DFT results

crystal, symmetry, case, functional, result
Co2CuIn2, R3m, at the lattice parameters of Co2Ag2Cu, PBEsol+DMFT, maximum PM-phase persistent d-shell moment 0.850 Bohr magnetons; max. d-shell μ_inst 1.591 Bohr magnetons; mass enhancement factor 2.127
NiRuSb2Zr2, I-42d, -, r2SCAN, size of the Ni NMR quadrupolar coupling C_Q 1.10 MHz; highest-frequency Ni NQR line 0.548 MHz; V_zz at the Ru nucleus 0.59 ×10²¹ V/m²; η_Q(Ru) 0.00; size of the Ru NMR quadrupolar coupling C_Q 6.54 MHz; highest-frequency Ru NQR line 1.96 MHz
(100)-oriented Co3Ni surface, Pmma, -, r2SCAN, surface formation energy 2.3 J m⁻²
CoSi(100)/β-W(100) interface, -, -, r2SCAN+rVV10, W_sep 4.72 J m⁻²; minimum atom–atom distance between film and substrate 2.34 angstrom; Φ(CoSi) − Φ(W) -0.501 eV
Al2MgSi2, P-3m1, -, r2SCAN, bulk modulus B_0 70 GPa
GaMgPd2Sr, I-4m2, -, PET-OMAD-S (machine-learned potential), lowest optical phonon frequency at Γ (imaginary shown as negative) 97.27 cm-1
AsBiSb2, R3m, -, r2SCAN+rVV10, Fermi-level density of states g(E_F) in the presence of SOC 0.18 per eV per atom
Hf4MnPd, P4/mmm, -, r2SCAN, width of the hyperbolic region 0.00 eV; absorptive part ε_2 of the interband dielectric function averaged from 800 to 2500 nm 37
InAlBi2, I-42d, -, r2SCAN+rVV10, Fermi-level density of states g(E_F) in the presence of SOC 0.02 per eV per atom
GeNb2O6, Cc, p-type transport, HSE06 with spin–orbit coupling, "S (300 K, doping 1e+18 cm⁻³) 610 μV K⁻¹; S (300 K, doping 1e+19 cm⁻³) 412 μV K⁻¹; S (300 K, doping 1e+20 cm⁻³) 219 μV K⁻¹; S (300 K, doping 1e+21 cm⁻³) 63 μV K⁻¹"
HfO2, Pca21, Ce on Hf's site, HSE06, (0/−) charge transition level above the VBM 3.39 eV; (0/−) charge transition level below the CBM 2.70 eV
Ag2CaGe, R-3m, -, HSE06, lowest optical phonon frequency at Γ (imaginary shown as negative) -49.53 cm-1